HfO8Si2Zr in I-4m2, no. 119 | PBEsol | cell volume V (24 atoms) 260.0 Å³
As3BGa2 in P3m1, no. 156 | SevenNet-0 (machine-learned potential) | cell volume (6 atoms) 119.5 Å³
Al2AsP in P3m1, no. 156 | LDA | cell volume (4 atoms) 84.78 Å³
C2Nb4P3SnTa2 in P-6m2, no. 187 | r2SCAN | unit cell volume 181.6 Å³ | number of atoms in the cell 12
Ba2O6SnTi in Amm2, no. 38 | PET-MAD-S 1.6 (machine-learned potential) | conventional cell volume (Z = 2) 272.6 Å³ | volume per atom 13.63 Å³
Ba2FGa2H9 in R3, no. 146 | PBE | volume of the conventional unit cell (hexagonal axes) 577.1 Å³ | number of formula units Z 3
BaCoO2 in Cmme, no. 67 | rigid-ion Morse (force field) | unit cell volume (16 atoms) 242.6 Å³ | volume per atom 15.16 Å³
Ba3O9TaTi2 in P4/mmm, no. 123 | SevenNet-l3i5 (machine-learned potential) | conventional cell volume (15 atoms) 204.0 Å³ | volume per atom 13.60 Å³
Ca2Al2O5 in Ima2 | r2SCAN | unit cell volume 406.1 Å³ | number of formula units Z 4
Cd2SeTe2Zn in P3m1, no. 156 | PET-OMat-S+D3(BJ) (machine-learned potential) | volume of the conventional unit cell (Z = 1) 182.5 Å³ | volume per atom 30.42 Å³
FeGaRh2 in P4/mmm, no. 123 | HISS | unit-cell volume 53.42 Å³ | number of formula units Z 1 | volume per atom 13.35 Å³
AlInN2 in R-3m, no. 166 | PW91 | unit cell volume (hexagonal axes) 128.5 Å³ | number of formula units Z 3 | volume per atom 10.71 Å³
Mg12Se13Te13Tl2Zn12 in R3, no. 146 | HSEsol | volume of the unit cell (hexagonal axes, 156 atoms) 4326 Å³
Ni2B in I4/mcm | r²SCAN0 | conventional cell volume (12 atoms) 99.84 Å³ | volume per atom 8.320 Å³
Mg3O5Ru in C2/m, no. 12 | r2SCAN | volume of the conventional unit cell 376.2 Å³ | number of atoms in the cell 36
La2NiO4 in Fmmm, no. 69 | PBEsol | unit cell volume (28 atoms) 363.3 Å³
Au6MgTa in P4/mmm, no. 123 | r2SCAN | unit cell volume (Z = 1) 140.5 Å³
AgAu2Sb in P4/mmm, no. 123 | BLYP | volume of the conventional unit cell (Z = 1) 87.12 Å³
VAlO2 in R-3m | r2SCAN (remark: doubtful: the cells may be in different spin or electronic states, so their differences needn't come from the stated change) | unit-cell volume (hexagonal axes, Z = 3) 125.1 Å³ | volume per atom 10.43 Å³
PtTe in R-3m, no. 166 | PBE+D3(BJ) | cell volume (hexagonal axes, 12 atoms) 267.8 Å³ | volume per atom 22.32 Å³
Sb3Sn3Y10 in P-62m, no. 189 | r²SCAN+rVV10 | volume of the unit cell 445.0 Å³ | number of atoms in the cell 16 | volume per atom 27.81 Å³
BaCa3Se4 in Cmmm | PBEsol | volume of the unit cell 444.2 Å³ | number of formula units Z 2 | volume per atom 27.77 Å³
HfSn2V2Zr in Cmcm, no. 63 | r²SCAN+D3(BJ)-ATM+SOC | volume of the conventional unit cell 459.5 Å³ | number of formula units Z 4
AlCu2RuSi in P4/nmm, no. 129 | r2SCAN | unit cell volume 122.8 Å³ | number of atoms in the cell 10
Ba2PdSe in R-3m, no. 166 | PBEsol | unit cell volume (hexagonal axes) 409.6 Å³ | number of formula units Z 3
2H-S2Sn | LDA | unit cell volume 64.74 Å³ | number of formula units Z 1 | volume per atom 21.58 Å³
Ti3NbCu2 in P4/mmm | PBEsol | volume of the conventional unit cell 89.45 Å³ | number of atoms in the cell 6 | volume per atom 14.91 Å³
NiPt3Sc4Se14 in R-3m, no. 166 | PBEsol | unit cell volume (hexagonal axes) 1398 Å³ | number of formula units Z 3 | volume per atom 21.18 Å³
Fe4Ni3 in R3m, no. 160 | PBEsol | volume of the unit cell (hexagonal axes, Z = 3) 228.0 Å³ | volume per atom 10.86 Å³
MgN2Zr in R-3m, no. 166 | PET-OMAD-S (machine-learned potential) | cell volume (hexagonal axes) 135.7 Å³ | number of atoms in the cell 12
τ-boride Al2B6Co21 | r2SCAN | cell volume V (Z = 4) 1121 Å³
La2O2Sc4Sn3 in I4/mmm, no. 139 | r2SCAN | volume of the conventional unit cell 496.1 Å³ | number of atoms in the cell 22